Calculated properties

We ran an independent-particle absorption spectrum (r²SCAN, shifted to HSE06's gap) on Sn<sub>2</sub>Cd<sub>2</sub>AsP<sub>3</sub> (C2) and found that its calculated absorption onset relative to the band gap is 0.13 eV, its optical birefringence at 589 nm is 0.072 and its optical constant n at 589 nm is 3.86.